triclinic Sn14Al27AgTe14 (space group #1); HSEsol; unit-cell volume: 1648 Å³; number of formula units Z: 1
TaW2Ti (space group Pm); EAM (force field); unit-cell volume (4 atoms): 67.38 Å³
Ti2InS (space group R3m); HSEsol; unit-cell volume (hexagonal axes): 203.0 Å³; number of formula units Z: 3; volume per atom: 16.92 Å³
tetragonal ScNaRbCsF6 (space group #129); rev-vdW-DF2; unit-cell volume: 337.9 Å³; number of formula units Z: 2; volume per atom: 16.90 Å³
Tl3Tb2HoSe6 (space group C2/m); r2SCAN+rVV10; unit-cell volume (Z = 2): 683.5 Å³
MgZn4O5 (space group Cm); DFT-PBEsol; unit-cell volume (20 atoms): 235.7 Å³; volume per atom: 11.79 Å³
orthorhombic scandium digermanide (space group #63); r2SCAN+D3(BJ); unit-cell volume (12 atoms): 216.0 Å³
BAlSb2 (space group P3m1); DFT-r2SCAN; unit-cell volume (Z = 3): 283.2 Å³
hexagonal niobium monosulfide (space group #187); GAM; unit-cell volume (2 atoms): 30.62 Å³
rhombohedral AgCu3Sc4O8 (space group #166); MACE-MPA-0 (machine-learned potential); unit-cell volume (hexagonal axes, 48 atoms): 643.8 Å³
orthorhombic indium(I) bromide (space group #63); rev-vdW-DF2; unit-cell volume (Z = 4): 257.4 Å³
rhombohedral W12ScGd7O48 (space group #146); DFT-HSE06; unit-cell volume (hexagonal axes, Z = 3): 4641 Å³
cubic Co2Nb (space group #227); DFT-r2SCAN; unit-cell volume (Z = 8): 297.4 Å³
h-BN (space group P63/mmc); DFT (LDA); unit-cell volume (4 atoms): 35.02 Å³
monoclinic K4RbCsCl6 (space group #12); DFT-HSE06; unit-cell volume: 829.7 Å³; number of atoms in the cell: 24; volume per atom: 34.57 Å³
tetragonal Ru3V5 (space group #123); r2SCAN-L; unit-cell volume: 107.2 Å³; number of formula units Z: 1
rhombohedral InSc3S6 (space group #146); DFT-r2SCAN; unit-cell volume (hexagonal axes): 645.7 Å³; number of atoms in the cell: 30
tetragonal TiHf4BN4 (space group #87); DFT-r2SCAN; unit-cell volume: 232.0 Å³; number of atoms in the cell: 20
hexagonal Zn3PtRh2Mg3 (space group #189); DFT-r2SCAN; unit-cell volume (Z = 1): 137.1 Å³; volume per atom: 15.23 Å³
orthorhombic Ga4Au5AgCa2 (space group #71); DFT-PBEsol; unit-cell volume: 456.6 Å³; number of atoms in the cell: 24; volume per atom: 19.02 Å³
rhombohedral CrNaSSe (space group #160); DFT-PBE; unit-cell volume (hexagonal axes): 234.6 Å³; number of atoms in the cell: 12; volume per atom: 19.55 Å³
Ta3S2 (space group Aem2); DFT-r2SCAN; unit-cell volume: 733.2 Å³; number of atoms in the cell: 40; volume per atom: 18.33 Å³
rhombohedral cobalt metastannate (space group #148); rigid-ion Morse (force field); unit-cell volume (hexagonal axes): 344.7 Å³; number of formula units Z: 6; volume per atom: 11.49 Å³
rhombohedral K5HBr4 (space group #166); DFT-HSE06; unit-cell volume (hexagonal axes, Z = 3): 1033 Å³